At the r2SCAN+U level, NiY2GeO6 [P21/c, no. 14] shows a second-order elastic constant C44 of 121 GPa, a second-order elastic constant C55 of 90.4 GPa, a second-order elastic constant C66 of 87.7 GPa, a second-order elastic constant C15 of -3.1 GPa, a second-order elastic constant C25 of -8.5 GPa and a second-order elastic constant C35 of 18.3 GPa.
According to MS2, Al2Ga3Y [P-3m1, no. 164] has a ΔHf of -0.37 eV per atom.
According to r²SCAN, Sn2Ag4Ba3 [C2/m, no. 12] has a ΔHf of -0.43 eV per atom.
At the r²SCAN level, ZnAlBS4 [I-4] shows a second-order elastic constant C11 of 104 GPa, a second-order elastic constant C12 of 36.4 GPa, a second-order elastic constant C13 of 60.4 GPa, a second-order elastic constant C33 of 98.2 GPa, a second-order elastic constant C44 of 54.8 GPa and a second-order elastic constant C66 of 40.5 GPa.
According to GGA-PBEsol, Fe2CoPtNi2 [P4mm] has a lowest zone-center optical phonon frequency (negative if imaginary) of 79.22 cm^-1.
At the r²SCAN level, the (0001) surface plane of TlPdCe [P-62m, no. 189] (outermost layer Ce3Pd, subsurface Pd2Tl3) shows a work function φ of 2.81 eV.
At the r2SCAN+U level, Cu3Co2AlO6 [P-3m1] shows a theoretical bandgap energy of 1.82 eV.
According to GGA-PBEsol, Al3Ga2N5 [R3m, no. 160] ((0001)-plane biaxial strain: -1.2%) has a lowest zone-center optical phonon frequency (negative if imaginary) of 92.39 cm^-1, an average lattice thermal conductivity at 300 K of 133.6 W/(m K), a phonon thermal conductivity perpendicular to the c-axis at 300 K of 161.7 W/(m K) and an isotropic average of the lattice thermal conductivity tensor at 300 K in the absence of isotopic disorder of 143.1 W/(m K).
At the r2SCAN shifted to the HSE06 gap level, Mo2CuSbO8 [C2/c, no. 15] shows a theoretical energy difference ΔE (absorption onset minus band gap) of 0.08 eV, a photon energy hν at the 10 per micron onset of direct absorption of 1.74 eV, an absorption coefficient at 589 nm from direct transitions of 23 per μm and a maximum theoretical PV efficiency for a 0.5-micrometer-thick absorber (direct absorption only) of 28.7 %.
According to r2SCAN+SOC, ZnSn2O5 [Cmcm] has a thermopower S (undoped, T = 900 K) of -587 uV/K.
According to r²SCAN, wurtzite AlP [P63mc, no. 186] has a lowest zone-center optical phonon frequency (negative if imaginary) of 112.0 cm^-1, an average lattice thermal conductivity at 300 K of 98.60 W/(m K), a phonon thermal conductivity perpendicular to the c-axis at 300 K of 101.5 W/(m K), a c-axis κ_lat at 300 K of 92.88 W/(m K) and an isotropic average of the lattice thermal conductivity tensor at 300 K in the absence of isotopic disorder of 98.60 W/(m K). As measured, AlP (F-43m) has a thermal conductivity of 0.9 W/(cm K), or 90 W/(m K) (300 K). As measured, AlP (sphalerite, F-43m) has a thermal conductivity of 92 W/(m K) (300 K). As measured, AlP (zincblende, F-43m) has a thermal conductivity of 90 W/(m K).
According to r²SCAN, PbTlCaNa [F-43m, no. 216] has an ε″ (interband, 0.5 eV) of 247, an ε″ (interband, 0.75 eV) of 229, an ε″ (interband, 1 eV) of 67, an ε″ (interband, 1.25 eV) of 26, an ε″ (interband, 1.5 eV) of 13 and an ε″ (interband, 2 eV) of 4.6.
According to LDA, CuMgS2 [P3m1, no. 156] has a K0 of 73 GPa.
At the r²SCAN level, the (011) surface plane of SrZrP2O8 [P-1, no. 2] (outermost layer O (out of 3 O), subsurface 2 O (out of 3 O) and O, from the bulk band edges) shows a CBM depth below vacuum of 3.38 eV.
According to r2SCAN+rVV10, VTe4I [P-1, no. 2] has an I 5p electron count per atom (filled states) of 5.4 and an occupied I 5p band center relative to the valence band maximum of -1.86 eV.
According to MGGAC, CdRb2GeSe4 [I-42m, no. 121] has a harmonic average of the effective mass of holes over crystal directions of 0.848 mₑ.
At the optB86b-vdW level, Ag2Rh3Sb [P-3m1, no. 164] ((0001)-plane biaxial strain: +1.2%) shows a near-Fermi-level density of states (DOS, window half-width ≈ 0.2 eV) of 0.926 states/eV per atom.
At the GGA-PBEsol level, V4Hf2AsP [Amm2, no. 38] ((1,1) superlattice) shows a mean atomic volume of 15.0 A^3/atom.
At the r2SCAN with HSE06 band edges level, an Ag vacancy (VAg) in HgCuAgSiSe4 [I-4, no. 82] (at the allowed chemical potentials that minimize its formation energy) shows a formation energy (charge 0, Fermi level at VBM) of 0.81 eV and a formation energy (charge -1, Fermi level at VBM) of 0.85 eV.
According to r²SCAN, AgSiF6 [P-1, no. 2] has an avg. Bader charge (Ag) of 1.38 e, an avg. Bader charge (Si) of 3.41 e and an avg. Bader charge (F) of -0.80 e.
According to r²SCAN, TlScMo2O8 [P-3m1] has an electron mass m* in the basal (ab) plane of 1.0 mₑ and an electron effective mass me* along the c direction of 14 mₑ.
According to WC, ZnCN2 [R-3m, no. 166] has an electron effective mass of 0.69 mₑ.
At the r²SCAN level, CuPd2Nb3 [P4/mmm, no. 123] shows a shear modulus G of 69.7 GPa, a Young's modulus E of 187 GPa, a lateral contraction ratio ν of 0.34, a ρ_calc of 9.82 g cm⁻³, a bulk modulus of elasticity of 195 GPa and a universal anisotropy of 3.5.
At the r2SCAN+SOC level, p-type transport in Na2Si2O5 [P21/c, no. 14] (remark: The holes are so heavy that they may hop rather than move in bands, which the calculation assumes) shows a Seebeck coefficient S at T = 900 K and doping concentration 1e+18 cm⁻³ of 864 uV/K, a Seebeck coefficient S at T = 900 K and doping concentration 1e+19 cm⁻³ of 666 uV/K, a Seebeck coefficient S at T = 900 K and doping concentration 1e+20 cm⁻³ of 468 uV/K and a Seebeck coefficient S at T = 900 K and doping concentration 1e+21 cm⁻³ of 268 uV/K.